Calculated properties

Crystal	Symmetry	Functional	Result
FeCo2B4	Immm	DFT (r2SCAN)	unit-cell volume (Z = 2) 106.3 Å³; volume per atom 7.592 Å³
AlSb (aluminum antimonide)	P6₃/mmc, No. 194	hybrid DFT (HSE06)	volume of the unit cell (4 atoms) 92.56 Å³